Computed values

GaZnY (space group Imm2) | r2SCAN | yttrium 4d occupation number per atom 2.3 | yttrium 4d band centre (filled states only, Fermi level at zero) -2.11 eV | zinc 3d occupation number per atom 9.9 | zinc 3d band centre (filled states only, Fermi level at zero) -7.47 eV | gallium 4s occupation number per atom 1.3 | gallium 4s band centre (filled states only, Fermi level at zero) -6.71 eV
AlWIr2 (space group P4/mmm) | r2SCAN | iridium 5d occupation number per atom 8.0 | iridium 5d band centre (filled states only, Fermi level at zero) -3.87 eV | tungsten 5d occupation number per atom 4.9 | tungsten 5d band centre (filled states only, Fermi level at zero) -3.52 eV | aluminum 3p occupation number per atom 2.3 | aluminum 3p band centre (filled states only, Fermi level at zero) -5.27 eV
YPt2CuSi2 (space group P-3m1) | r2SCAN | silicon 3p occupation number per atom 3.0 | silicon 3p band centre (filled states only, Fermi level at zero) -4.35 eV
CuHgNiF6 (space group P42nm) | r²SCAN+U | fluorine 2p occupation number per atom 5.7 | normalized first moment of the occupied F 2p projected density of states about the VBM -3.28 eV
C7H6N2S3 (space group P21/c) | r²SCAN+rVV10 | carbon 2p occupation number per atom 2.6 | normalized first moment of the occupied C 2p projected density of states about the VBM -6.07 eV | hydrogen 1s occupation number per atom 0.5 | normalized first moment of the occupied H 1s projected density of states about the VBM -7.60 eV | nitrogen 2p occupation number per atom 4.1 | normalized first moment of the occupied N 2p projected density of states about the VBM -6.09 eV
PdTi6Sb2 (space group P-62m) | r2SCAN | antimony 5p occupation number per atom 3.8 | antimony 5p band centre (filled states only, Fermi level at zero) -3.90 eV
YDyLi2S4 (space group P2/m) | r2SCAN | dysprosium 5d occupation number per atom 1.8 | yttrium 4d occupation number per atom 1.8 | sulfur 3p occupation number per atom 4.9 | normalized first moment of the occupied S 3p projected density of states about the VBM -1.77 eV
CaCr3O13P3 (space group P2_1/m) | r²SCAN+U | chromium 3d occupation number per atom 4.0 | normalized first moment of the occupied Cr 3d projected density of states about the VBM -3.08 eV | phosphorus 3p occupation number per atom 1.0 | normalized first moment of the occupied P 3p projected density of states about the VBM -6.99 eV | oxygen 2p occupation number per atom 5.0 | normalized first moment of the occupied O 2p projected density of states about the VBM -4.67 eV